DFT results

[DFT-r2SCAN] Zr2Mn2In [Cmmm]: number of electrons in occupied 5p states per In atom = 2.5, occupied In 5p band centre relative to EF = -2.75 eV
[DFT-r2SCAN] Mg₆PtZn₅ [P2/m, #10]: number of electrons in occupied 5d states per Pt atom = 9.5, occupied Pt 5d band centre relative to EF = -3.50 eV, number of electrons in occupied 3d states per Zn atom = 10, occupied Zn 3d band centre relative to EF = -7.72 eV
[DFT-r2SCAN] Sr₅Nb₄O₁₅ [P3̄m1, #164]: number of electrons in occupied 4d states per Nb atom = 2.6, occupied Nb 4d band center relative to the valence band maximum = -3.52 eV, number of electrons in occupied 2p states per O atom = 5.0, occupied O 2p band center relative to the valence band maximum = -2.04 eV
[r²SCAN+rVV10] Y₃CoBi [P2₁/m, #11]: number of electrons in occupied 4d states per Y atom = 2.1, occupied Y 4d band centre relative to EF = -1.80 eV, number of electrons in occupied 3d states per Co atom = 7.8, occupied Co 3d band centre relative to EF = -2.09 eV, number of electrons in occupied 6s states per Bi atom = 1.6, occupied Bi 6s band centre relative to EF = -11.46 eV
[r²SCAN+rVV10] Ba₂GaSbS₅ [Pnma, #62]: number of electrons in occupied 5p states per Ba atom = 6.0, occupied Ba 5p band center relative to the valence band maximum = -11.99 eV, number of electrons in occupied 4s states per Ga atom = 1.0, occupied Ga 4s band center relative to the valence band maximum = -7.72 eV, number of electrons in occupied 4p states per Ga atom = 1.9, number of electrons in occupied 5s states per Sb atom = 1.8
[DFT-r2SCAN] SrGaTeO₅ [C2/c, #15]: number of electrons in occupied 4s states per Ga atom = 0.5, occupied Ga 4s band centre relative to EF = -7.79 eV, number of electrons in occupied 4p states per Ga atom = 0.8, occupied Ga 4p band centre relative to EF = -5.58 eV, number of electrons in occupied 5s states per Te atom = 1.2, occupied Te 5s band centre relative to EF = -9.91 eV
[r²SCAN+rVV10] Sr3Y3MgS8 [R-3m]: number of electrons in occupied 4d states per Y atom = 1.9, number of electrons in occupied 3p states per S atom = 5.1, occupied S 3p band centre relative to EF = -4.20 eV
[DFT-r2SCAN] Na3Tl(NO3)4 [R32]: number of electrons in occupied 6s states per Tl atom = 1.9, occupied Tl 6s band center relative to the valence band maximum = -2.33 eV, number of electrons in occupied 6p states per Tl atom = 0.5, occupied Tl 6p band center relative to the valence band maximum = -4.85 eV, number of electrons in occupied 2p states per N atom = 1.8, occupied N 2p band center relative to the valence band maximum = -7.95 eV
[r²SCAN+rVV10] C11H9N5S [P-1]: number of electrons in occupied 2p states per C atom = 2.6, occupied C 2p band center relative to the valence band maximum = -5.64 eV, number of electrons in occupied 1s states per H atom = 0.6, occupied H 1s band center relative to the valence band maximum = -6.42 eV, number of electrons in occupied 2p states per N atom = 3.3, occupied N 2p band center relative to the valence band maximum = -5.25 eV
[DFT-r2SCAN] Ga2Al2GeO8 [C2/m]: number of electrons in occupied 4s states per Ga atom = 0.5, occupied Ga 4s band center relative to the valence band maximum = -5.85 eV, number of electrons in occupied 4p states per Ga atom = 0.7, occupied Ga 4p band center relative to the valence band maximum = -3.74 eV, number of electrons in occupied 3p states per Al atom = 0.6, occupied Al 3p band center relative to the valence band maximum = -3.74 eV
[r²SCAN+rVV10] C4H14F6N2O6P2U2 [P21/c]: number of electrons in occupied 2p states per N atom = 3.1, occupied N 2p band center relative to the valence band maximum = -8.40 eV, number of electrons in occupied 1s states per H atom = 0.6, occupied H 1s band center relative to the valence band maximum = -6.88 eV, number of electrons in occupied 6d states per U atom = 1.2, occupied U 6d band center relative to the valence band maximum = -6.20 eV
[DFT-r2SCAN] Sm₂Ir₃Ge₅ [Ibam, #72]: number of electrons in occupied 5d states per Sm atom = 2.2, occupied Sm 5d band centre relative to EF = -2.90 eV, number of electrons in occupied 5d states per Ir atom = 8.1, occupied Ir 5d band centre relative to EF = -3.28 eV, number of electrons in occupied 4s states per Ge atom = 1.4, occupied Ge 4s band centre relative to EF = -9.33 eV
[r²SCAN+rVV10] K₂Sb₂Te₃S [P1, #1]: number of electrons in occupied 3p states per K atom = 6.0, occupied K 3p band center relative to the valence band maximum = -13.61 eV, number of electrons in occupied 5s states per Sb atom = 1.8, occupied Sb 5s band center relative to the valence band maximum = -8.58 eV, number of electrons in occupied 5p states per Sb atom = 2.7, number of electrons in occupied 5s states per Te atom = 1.8
[DFT-r2SCAN] YNiIrSi₂ [I4̄m2, #119]: number of electrons in occupied 3p states per Si atom = 3.0, occupied Si 3p band centre relative to EF = -4.23 eV
[r²SCAN+U] BaNp₄O₁₂ [C2/m, #12]: number of electrons in occupied 5p states per Ba atom = 5.9, occupied Ba 5p band center relative to the valence band maximum = -11.10 eV, number of electrons in occupied 6d states per Np atom = 1.5, occupied Np 6d band center relative to the valence band maximum = -3.75 eV, number of electrons in occupied 5f states per Np atom = 3.6, occupied Np 5f band center relative to the valence band maximum = -1.89 eV
[DFT-r2SCAN] Mg₂RhGa [P6₃/mmc, #194]: number of electrons in occupied 4d states per Rh atom = 8.7, occupied Rh 4d band centre relative to EF = -2.43 eV, number of electrons in occupied 4s states per Ga atom = 1.4, occupied Ga 4s band centre relative to EF = -6.63 eV, number of electrons in occupied 4p states per Ga atom = 2.8, occupied Ga 4p band centre relative to EF = -2.88 eV
[DFT-r2SCAN] Tb₄N₂Se₃ [C2/m, #12]: number of electrons in occupied 5d states per Tb atom = 1.6, occupied Tb 5d band center relative to the valence band maximum = -2.13 eV, number of electrons in occupied 2p states per N atom = 4.1, occupied N 2p band center relative to the valence band maximum = -1.39 eV, number of electrons in occupied 4p states per Se atom = 4.7, occupied Se 4p band center relative to the valence band maximum = -2.25 eV
[DFT-r2SCAN] K₂Rh₂NpS₆ [C2/m, #12]: number of electrons in occupied 3p states per K atom = 6.0, occupied K 3p band center relative to the valence band maximum = -14.39 eV, number of electrons in occupied 4d states per Rh atom = 7.8, occupied Rh 4d band center relative to the valence band maximum = -2.74 eV, number of electrons in occupied 6d states per Np atom = 2.4, number of electrons in occupied 5f states per Np atom = 4.0
[DFT-r2SCAN] SrZrIr2Al [I-4m2]: number of electrons in occupied 4d states per Zr atom = 3.1, occupied Zr 4d band centre relative to EF = -2.72 eV, number of electrons in occupied 5d states per Ir atom = 8.2, occupied Ir 5d band centre relative to EF = -2.86 eV, number of electrons in occupied 3p states per Al atom = 2.2, occupied Al 3p band centre relative to EF = -3.27 eV
[DFT-r2SCAN] Ga₂SiF₆ [Fm3̄m, #225]: number of electrons in occupied 2p states per F atom = 5.6, occupied F 2p band center relative to the valence band maximum = -3.61 eV
[DFT-r2SCAN] Ba₈CuGa₂ [C2/m, #12]: number of electrons in occupied 5p states per Ba atom = 6.0, occupied Ba 5p band centre relative to EF = -14.44 eV, number of electrons in occupied 3d states per Cu atom = 9.9, occupied Cu 3d band centre relative to EF = -2.52 eV, number of electrons in occupied 4s states per Ga atom = 1.7, occupied Ga 4s band centre relative to EF = -5.37 eV
[DFT-r2SCAN] La6PaO12 [R-3]: number of electrons in occupied 5f states per Pa atom = 1.5, occupied Pa 5f band centre relative to EF = -1.26 eV, number of electrons in occupied 2p states per O atom = 4.7, occupied O 2p band centre relative to EF = -1.37 eV
[DFT-r2SCAN] Mg₂TiPd₈ [C2/m, #12]: number of electrons in occupied 3d states per Ti atom = 2.6, occupied Ti 3d band centre relative to EF = -2.61 eV, number of electrons in occupied 4d states per Pd atom = 9.4, occupied Pd 4d band centre relative to EF = -2.91 eV
[DFT-r2SCAN] Ti₆Co₇Al₁₆ [Fm3̄m, #225]: number of electrons in occupied 3d states per Ti atom = 2.9, occupied Ti 3d band centre relative to EF = -1.49 eV, number of electrons in occupied 3d states per Co atom = 8.1, occupied Co 3d band centre relative to EF = -1.78 eV, number of electrons in occupied 3p states per Al atom = 2.3, occupied Al 3p band centre relative to EF = -3.74 eV
[DFT-r2SCAN] BaAg(SO₄)₂ [P1̄, #2]: number of electrons in occupied 4d states per Ag atom = 9.4, occupied Ag 4d band center relative to the valence band maximum = -2.36 eV, number of electrons in occupied 5p states per Ba atom = 6.0, occupied Ba 5p band center relative to the valence band maximum = -10.66 eV, number of electrons in occupied 3p states per S atom = 1.2, occupied S 3p band center relative to the valence band maximum = -6.37 eV
[DFT-r2SCAN] La₂Rh₆SnB [R3̄m, #166]: number of electrons in occupied 5s states per Sn atom = 1.3, occupied Sn 5s band centre relative to EF = -8.06 eV, number of electrons in occupied 5p states per Sn atom = 2.7, occupied Sn 5p band centre relative to EF = -3.01 eV, number of electrons in occupied 2p states per B atom = 2.3, occupied B 2p band centre relative to EF = -4.56 eV
[DFT-r2SCAN] La₂₁Co₈Sn₇C₁₂ [Fm3̄m, #225]: number of electrons in occupied 5s states per Sn atom = 1.4, occupied Sn 5s band centre relative to EF = -6.75 eV, number of electrons in occupied 5p states per Sn atom = 3.2, occupied Sn 5p band centre relative to EF = -1.31 eV, number of electrons in occupied 2p states per C atom = 3.2, occupied C 2p band centre relative to EF = -3.31 eV
[DFT-r2SCAN] Ta2Mo [Cmcm]: number of electrons in occupied 5d states per Ta atom = 3.9, occupied Ta 5d band centre relative to EF = -1.96 eV, number of electrons in occupied 4d states per Mo atom = 5.4, occupied Mo 4d band centre relative to EF = -1.96 eV
[DFT-r2SCAN] Sr2CuZn7 [P-4m2]: number of electrons in occupied 3d states per Cu atom = 9.9, occupied Cu 3d band centre relative to EF = -2.95 eV, number of electrons in occupied 3d states per Zn atom = 10, occupied Zn 3d band centre relative to EF = -7.39 eV
[r²SCAN+U+rVV10] LiIn2VCl5 [Cmc21]: number of electrons in occupied 5s states per In atom = 1.9, occupied In 5s band center relative to the valence band maximum = -2.82 eV, number of electrons in occupied 5p states per In atom = 0.8, number of electrons in occupied 3d states per V atom = 3.6, occupied V 3d band center relative to the valence band maximum = -1.18 eV, number of electrons in occupied 3p states per Cl atom = 5.5
[DFT-r2SCAN] Sr2InSn2 [C2/m]: number of electrons in occupied 5p states per Sn atom = 3.4, occupied Sn 5p band centre relative to EF = -2.16 eV
[DFT-r2SCAN] Cs₂KNpO₅ [Immm, #71]: number of electrons in occupied 5p states per Cs atom = 5.9, occupied Cs 5p band center relative to the valence band maximum = -7.65 eV, number of electrons in occupied 3p states per K atom = 6.0, occupied K 3p band center relative to the valence band maximum = -12.75 eV, number of electrons in occupied 6d states per Np atom = 1.8, occupied Np 6d band center relative to the valence band maximum = -3.14 eV